{"formula": "monoclinic NaIn3Bi", "sg": "Cm, #8", "xc": "r2SCAN+rVV10", "cell volume per atom [Å³ per atom]": 27}
{"formula": "hexagonal La2Cu2Br", "sg": "P-6m2, #187", "xc": "r2SCAN+rVV10", "transport spin polarisation Pt (negative for minority spin) [%]": 0.0}
{"formula": "orthorhombic Zr2Al3", "sg": "Fdd2, #43", "xc": "r2SCAN with the coupling to phonons", "electronic specific heat coefficient γ calculated with r2SCAN [mJ/(mol K²)]": 7.62}
{"formula": "tetragonal CrTiO4", "sg": "I-4m2, #119", "xc": "r2SCAN+rVV10", "ρ [g/cm³]": 4.17, "cohesive energy Ec [eV atom⁻¹]": 6.06, "density of states at the Fermi level [per eV per atom]": 0.18}